Q: What does r2SCAN with HSE06 band edges give for a F_O center in Pb₅ZrTi₄O₁₅ (PZT 20/80) (Cmm2) (Wyckoff site 2b, x = 0, y = 0.5, z = 0.89, growth conditions minimizing the defect formation energy) (remark: further charges may be stable)?
A: The formation energy in the +1 charge state with the Fermi level at the valence band maximum is -1.66 eV.

Q: What does rVV10 give for KCaSb (P4/nmm)?
A: The lowest ω_opt(Γ) (< 0 if imaginary) is 52.24 cm-1.

Q: What does r2SCAN meta-GGA give for Ba5Ru2O9Cl2 (P63/mmc)?
A: The Pugh's ductility index (B/G) is 2.39, the longitudinal sound velocity is 4.21 km s⁻¹, the transverse wave speed cT is 2.18 km s⁻¹, the vm is 2.44 km s⁻¹, the ΘD is 266 K and the lower limit of lattice thermal conductivity is 0.64 W/(m·K).

Q: What does r2SCAN meta-GGA give for MgPd3P (P21/c)?
A: The volume is 15.7 Å³/atom.

Task: estimate the HSE06 hybrid DFT result for SrPtCuZn (R3m).
Answer: enthalpy of formation -0.55 eV atom⁻¹

Task: estimate the r2SCAN with HSE06 band edges result for crystalline NbTaN2 on amorphous Al2O3 with 7 O/nm² between them (remark: a learned potential made the glass; doubtful).
Answer: Schottky barrier height for holes 2.604 eV

Task: estimate the r2SCAN+rVV10 result for P63/mmc MoTe2(0001) on Fd-3m C(110), fit 2.
Answer: closest atomic contact across the interface 3.45 Å

Task: estimate the r2SCAN meta-GGA result for Pd₂SbTe (P6̄m2).
Answer: net magnetic moment μ 0.00 μ_B/atom

Task: estimate the r2SCAN+U+rVV10 shifted to the HSE06 gap result for RbIn₂TiBr₆ (P1̄).
Answer: n (λ = 589 nm, E at 35° to a) 2.06, RI at 589 nm (5° from the c axis) 2.10 and real part of the refractive index at 589 nm with the electric field 21° off the b axis 2.14

Q: What does r2SCAN meta-GGA give for Cu₅Zn₂Al₂ (C2/m)?
A: The Drude plasma frequency is 7.70 eV, the rms Fermi velocity ⟨v_F²⟩^(1/2) is 11.8 ×10⁵ m/s, the figure of merit ρ0λ is 10.3 ×10⁻¹⁶ Ω m², the minimum plasma frequency is 6.68 eV, the max. plasma freq. is 8.29 eV and the ρ × λ (best axis) is 9.09 ×10⁻¹⁶ Ω m².

Q: What does r2SCAN+rVV10 give for LaYS₃ (lanthanum yttrium sulfide) (Pnma)?
A: The effective mass of holes in the b direction is 0.31 m0, the hole effective mass along [001] is 1.6 m0 and the effective hole mass parallel to a is 1.8 m0.

Task: estimate the r2SCAN meta-GGA result for the (10-10) surface of Sr2Mg17 (P63/mmc) (ending in 2 Mg over Sr2Mg2 and, on the other side, ending in 4 Mg over SrMg6).
Answer: mean surface energy γ 0.76 J/m² and tensile surface stress averaged over both faces and all in-plane directions 0.3 N/m

Q: What does r2SCAN meta-GGA give for CaMgTaN3 (P21/m)?
A: The DOS effective mass md* of the conduction band is 0.79 m0, the effective density of states in the conduction band at 300 K is 1.8e+19 per cm³, the energy offset of the second conduction band from the first is 0.94 eV, the hole effective mass is 0.95 m0, the valence-band density-of-states effective mass is 1.8 m0 and the valence band effective density of states Nv at 300 K is 6e+19 per cm³.

Q: What does r2SCAN+rVV10 give for Na₂PaCl₆ (P4₂/mnm)?
A: The Pa atomic magnetic moment μ(Pa) is 0.93 μ_B.

Q: What does r2SCAN+rVV10 give for Ba₂ScGeS₅ (Cmc2₁)?
A: The mean net atomic charge of Ba from Bader analysis is 1.49 e, the mean net atomic charge of Sc from Bader analysis is 1.87 e, the mean net atomic charge of Ge from Bader analysis is 1.09 e and the mean net atomic charge of S from Bader analysis is -1.19 e.

Q: What does r2SCAN meta-GGA give for Sr₄Rh (Cmce)?
A: The shear modulus is 9 GPa and the Young's modulus is 24 GPa.